- AcInPuO6 [P-31c]: DFT (r2SCAN) ab-plane hole mass 5.1 m₀, hole effective mass along c 14 m₀
- NiSc3Si3 [C2/m]: DFT (r2SCAN) number of electrons in occupied 3d states per Sc atom 1.9, barycentre of the filled part of the Sc 3d band referenced to the Fermi energy -1.95 eV, number of electrons in occupied 3d states per Ni atom 8.9, barycentre of the filled part of the Ni 3d band referenced to the Fermi energy -2.36 eV, number of electrons in occupied 3p states per Si atom 3.2, barycentre of the filled part of the Si 3p band referenced to the Fermi energy -3.20 eV
- AlB4Tb [Pbam]: DFT (r2SCAN) r2SCAN electron-phonon resistivity at 300 K in the lowest-resistivity direction 7.25 μΩ cm
- AgIn3P2Se2 [P-4m2]: HSE06 with spin-orbit coupling where it matters, averaged at 300 K, over all directions direction-averaged hole mass from HSE06 0.71 m₀